Calculated properties

brunogeierite (iron orthogermanate) by DFT (PBEsol) => unit cell volume (56 atoms) 580.6 Å³
lanthanum oxide (space group Pbcn) by DFT-LDA => cell volume (20 atoms) 332.7 Å³, volume per atom 16.63 Å³